compound	symmetry	functional	result
PaBaP2	R-3m	r2SCAN meta-GGA	cell volume (hexagonal axes) 334.1 Å³; number of atoms in the cell 12
Ca2ThMoO12AsP	I41md	r2SCAN meta-GGA	conventional cell volume (72 atoms) 990.7 Å³
CuAg3La20S32	I-4	r²SCANh	volume of the unit cell 2653 Å³; number of atoms in the cell 112; volume per atom 23.69 Å³
PbGeBr4	C2/m	PET-OMat-S (machine-learned potential)	unit cell volume 376.7 Å³; number of atoms in the cell 12; volume per atom 31.39 Å³
In2AlGaP3As	Amm2	PET-OMat-S+D3(BJ) (machine-learned potential)	volume of the unit cell (16 atoms) 374.4 Å³; volume per atom 23.40 Å³
ZnPbS2	R-3m	DFT (PBE)	volume of the unit cell (hexagonal axes, 12 atoms) 257.3 Å³
Ba5PtAg2O	Cmc21	r2SCAN meta-GGA	cell volume V 1324 Å³; number of formula units Z 4; volume per atom 36.79 Å³
Ca2Ge	P-62m	r2SCAN meta-GGA	volume of the unit cell (9 atoms) 251.9 Å³
wurtzite GaN	P63mc	PET-OMAD-S (machine-learned potential)	unit cell volume (Z = 2) 45.52 Å³; volume per atom 11.38 Å³
vanadium trichloride	R-3	PBE+D3	unit-cell volume (hexagonal axes) 529.0 Å³; number of formula units Z 6
Ba2Tb2(CN2)5	Cmcm	r²SCAN+rVV10	conventional cell volume 1417 Å³; number of atoms in the cell 76
BeWO4	I-4	rev-vdW-DF2	unit cell volume 233.3 Å³; number of formula units Z 2